Within r2SCAN, Mg9NiCu8Sn9 in I-4m2, No. 119 is found to have a volume of the conventional unit cell (54 atoms) of 1056 Å³.
LiSn4Se8 in C2/m, No. 12 was studied in r2SCAN, where its volume of the conventional unit cell (26 atoms) equals 686.9 Å³.